Simulation summary

formula  symmetry  system  theory  result
orthorhombic YZrAsS5  #33  -  r²SCAN+rVV10  crystallographic density Dx 4.27 g/cm3; formation energy with respect to competing phases 57 meV atom⁻¹; energy of cohesion 5.05 eV/atom
HfPd6Sn  Fm-3m  -  DFT-r2SCAN  calculated VBM–CBM gap 0.00 eV
monoclinic Ba6Te2Se3S  #12  (100) surface plane, top layer Ba2TeSe, then Ba2SeS  r²SCAN+rVV10  surface formation energy 0.38 J/m²
tetragonal Ca2TiPt3Si4  #115  -  DFT-r2SCAN  Ti quadrupolar coupling magnitude 6.05 MHz; highest-frequency Ti NQR line 1.30 MHz